Calculated properties

r²SCAN+rVV10 gives Na₃Nd₂DyTe₆ (C2/m) a mean Bader charge (Na) of 0.86 e, a mean Bader charge (Nd) of 1.77 e, a mean Bader charge (Dy) of 1.79 e and a mean Bader charge (Te) of -1.32 e. EAM (force field) gives Fe₅Pt₄Pd (Pmmm) a lowest optical phonon at the zone centre (negative if imaginary) of 38.28 cm⁻¹. r²SCAN predicts that La2Cu4GaAl (P-3m1) has an interband ε2 (3 eV) of 7.9 and an interband ε2 (5 eV) of 6.5. r²SCAN predicts that Y₂RhAl (P2₁/m) has a width of hyperbolic range of 0.00 eV and a mean interband ε2 from 800 to 2500 nm of 45. HSE06 gives ScIBr (R3m) a calculated band gap of 0.6 eV. HSE06 gives Ba₂LaTi₂O₇ (I4/mmm) a calculated band gap of 0.0 eV. revTPSS predicts that Tl4PbTe3 (I4/mcm) has an energy of formation of -0.3 eV per atom. r²SCAN predicts that Li₂AgSnF₈ (Cmmm) has a nearest neighbours (Sn–F) of 1.95 Å, a nearest neighbours (Li–F) of 1.98 Å and a nearest neighbours (Ag–F) of 2.03 Å. r²SCAN+U predicts that FeHfF₆ (Immm) has a density of 4.30 g/cm³ and an energy above competing phases of 17 meV/atom. r²SCAN gives MoNiPt₂ (Pmmm) a resistivity times mean free path along worst axis of 10.5 ×10⁻¹⁶ Ω m². GGA-PBEsol predicts that a neutral tellurium vacancy defect (VTe) (site 1 of 2) in La₆AsP₂Te₃ (P-1) (36-atom supercell, referenced to the pure elements) has a defect formation energy of 3.9 eV. PBEsol+SOC gives a (110)-oriented surface of CsCl-type NpTe (film thickness 10.4 Å) a surface energy of 0.8 J/m². r²SCAN+rVV10 predicts that BiBr₃ (C2/m) (-0.5% (001) biaxial strain) has a lowest optical phonon at the zone centre (negative if imaginary) of 35.68 cm⁻¹. r²SCAN + SOC predicts that negative charge carriers (e⁻) in Y(NO₃)₃ (P2₁/c) has a highest power factor over relaxation time (300 K) of 4.6 ×10¹⁰ W/(m K² s), a highest power factor over relaxation time (600 K) of 6.5 ×10¹⁰ W/(m K² s) and a highest power factor over relaxation time (900 K) of 6.6 ×10¹⁰ W/(m K² s). r²SCAN gives W on In's site next to a vacancy of Zn in InGaZnO4 (P2/m) (an ordered alloy) (remark: W_In(+3) may not be converged) a binding energy (positive if they attract) (W_In(+3) + v_Zn(-1) → W_In–v_Zn(+2)) of 1.67 eV and a binding energy (positive if they attract) (W_In(+3) + v_Zn(-2) → W_In–v_Zn(+1)) of 2.41 eV. r²SCAN gives La4Ir2Cu (C2/m) a reflectance (450 nm) of 39 %, a reflectance (550 nm) of 45 %, a reflectance (633 nm) of 50 % and a reflectance (650 nm) of 51 %.